At the DFT-r2SCAN level, V12IrSn3 (space group Pmmm, No. 47) shows an E_hull of 40 meV atom⁻¹, a cohesive energy of 4.77 eV atom⁻¹, a D(EF) of 0.89 per eV per atom, a Sommerfeld constant without mass enhancement of 33.6 mJ/(mol K²), a mass per unit volume of 8.12 g/cm3 and a spin-orbit-corrected formation energy per atom of -0.214 eV atom⁻¹. According to PBEsol+DMFT, LaRh2O6 (space group P-31m) (+2.4% biaxial strain in the (10-10) plane, other dimensions held) has an electronic specific-heat coefficient γ of 62.739 mJ/(mol K²). According to a learned potential, harmonic, at constant volume, without any electrons' part, on a structure that the potential relaxed and DFT didn't, PbZrO4 (space group I41/a, No. 88) has a harmonic heat capacity at 298 K by a learned potential of 115.2 J/(mol K). According to r2SCAN+U, CaCrP2O7 (space group P-1) has a S_vib(50 K) of 11 J/(mol K), a S_vib(100 K) of 44 J/(mol K), a S_vib(200 K) of 118 J/(mol K), a S_vib(298 K) of 183 J/(mol K), a S_vib(600 K) of 330 J/(mol K) and a S_vib(1000 K) of 458 J/(mol K). According to r2SCAN+U, BaSr2CoO5 (space group I4/mcm, No. 140) has a S_vib(50 K) of 20.7 J/(mol K), a S_vib(100 K) of 73.8 J/(mol K), a S_vib(200 K) of 170.1 J/(mol K), a S_vib(298 K) of 242.1 J/(mol K), a S_vib(600 K) of 384.3 J/(mol K) and a S_vib(1000 K) of 495.9 J/(mol K). At the r2SCAN+rVV10 level, C6H10CdCl4N2 (space group P21/c) shows a S_vib(50 K) of 46 J/(mol K), a S_vib(100 K) of 122 J/(mol K), a S_vib(200 K) of 242 J/(mol K), a S_vib(298 K) of 336 J/(mol K), a S_vib(600 K) of 554 J/(mol K) and a S_vib(1000 K) of 766 J/(mol K). According to r2SCAN+rVV10, LaSnSb2 (space group C2221, No. 20) has an E_hull of 66 meV atom⁻¹, a cohesive energy of 4.04 eV atom⁻¹, a D(EF) of 0.53 per eV per atom, a Sommerfeld constant without mass enhancement of 5.00 mJ/(mol K²), a mass per unit volume of 7.00 g/cm3 and a spin-orbit-corrected formation energy per atom of -0.720 eV atom⁻¹. According to DFT-r2SCAN, La2Co15Al2 (space group R-3m, No. 166) has an E_hull of 74 meV atom⁻¹, a cohesive energy of 4.58 eV atom⁻¹, a D(EF) of 0.66 per eV per atom, a Sommerfeld constant without mass enhancement of 29.6 mJ/(mol K²) and a mass per unit volume of 7.93 g/cm3.